Y3Pd3InAl2 [Amm2] by DFT (r2SCAN) -> shear modulus 28.4 GPa, Young's modulus (Y) 77.9 GPa, Poisson's ratio ν 0.37, calculated density 6.78 g/cc, inverse volume compressibility 99.2 GPa, elastic anisotropy index Aᵁ 3.1
rhombohedral Ti₃PdSe₆ [R3̄] by DFT (r2SCAN) -> shear modulus 30.9 GPa, Young's modulus (Y) 79.2 GPa, Poisson's ratio ν 0.28, calculated density 5.80 g/cc, inverse volume compressibility 59.1 GPa, elastic anisotropy index Aᵁ 0.86
D019 Mn₃Ge by DFT (r2SCAN) -> shear modulus 61 GPa
SrPb3Cu8O8 [P-1] by r2SCAN+U -> shear modulus 16 GPa, Young's modulus (Y) 45 GPa
monoclinic Sb₂OTe₂ [C2/m] by r2SCAN+rVV10 -> shear modulus 16.5 GPa, Young's modulus (Y) 41.1 GPa, Poisson's ratio ν 0.25, calculated density 6.17 g/cc, inverse volume compressibility 24.7 GPa, elastic anisotropy index Aᵁ 3.2
orthorhombic PbCa₂O₄ [Pbam] by DFT (r2SCAN) -> shear modulus 59.0 GPa, Young's modulus (Y) 152 GPa, Poisson's ratio ν 0.29, calculated density 6.04 g/cc, inverse volume compressibility 117 GPa, elastic anisotropy index Aᵁ 0.42
Sr3Ag2As3 [Immm] by DFT (r2SCAN) -> shear modulus 27 GPa, Young's modulus (Y) 70 GPa
cubic Al₇Cu₁₆Zr₆ [Fm3̄m] by DFT (r2SCAN) -> shear modulus 85 GPa, Young's modulus (Y) 213 GPa